| formula | symmetry | method | result |
|---|---|---|---|
| Ti4C2As | Cmcm | r2SCAN | C44 118 GPa; C55 140 GPa; C66 159 GPa |
| delafossite ScCuO2 | R-3m | r2SCAN | C11 224 GPa; C12 72.3 GPa; C13 106 GPa; C33 395 GPa; C44 21.0 GPa; C14 -1.1 GPa |
| HoRhSi | Pnma | r2SCAN | C11 237 GPa; C12 79.5 GPa; C13 102 GPa; C22 236 GPa; C23 118 GPa; C33 171 GPa |
| EuS2C2N2 | C2/c | r2SCAN | C46 -6.3 GPa |
| Zr4AlC2 | Cmcm | r2SCAN | C11 291 GPa; C12 103 GPa; C13 80.2 GPa; C22 258 GPa; C23 101 GPa; C33 254 GPa |
| Mn2FeGa | Fm-3m | r2SCAN | C11 137 GPa; C12 96.0 GPa; C44 119 GPa |
| Sr3LaBi4Cu2O12 | P1 | r2SCAN+rVV10 | C24 -0.5 GPa; C25 1.6 GPa; C26 1.5 GPa; C34 -1.8 GPa; C35 2.2 GPa; C36 2.1 GPa |
| C8H12F6N4O6S2Zn | P-1 | r2SCAN+rVV10 | C44 6.0 GPa; C55 7.8 GPa; C66 3.2 GPa; C14 -0.1 GPa; C15 0.6 GPa; C16 -1.8 GPa |